First-principles data

1. HgCdGeSiP<sub>4</sub> (I-4, #82): DFT (r2SCAN) magnetic moment 0.00 μB per formula unit
2. Fe3Ga3O6(BO3)2 (P21/m): DFT (r2SCAN) magnetic moment 0.00 μB per formula unit
3. BiSe2 (C2/m): optB86b-vdW magnetic moment 0.00 μB per formula unit
4. CsTcP (P4/nmm, #129): r²SCAN+rVV10 magnetic moment 0.25 μB per formula unit
5. TiGa<sub>2</sub>Al<sub>2</sub> (I4/mmm, #139): DFT (r2SCAN) magnetic moment 0.00 μB per formula unit
6. MnNi<sub>2</sub>CuN (P4/mmm, #123): DFT (LDA) (remark: not the ground state) magnetic moment 3.40 μB per formula unit
7. Sc<sub>5</sub>NbCo<sub>6</sub> (Immm, #71): DFT (r2SCAN) magnetic moment 2.73 μB per formula unit
8. Zr<sub>3</sub>TaMoTc<sub>3</sub>C<sub>4</sub> (P4mm, #99): DFT (r2SCAN) magnetic moment 0.00 μB per formula unit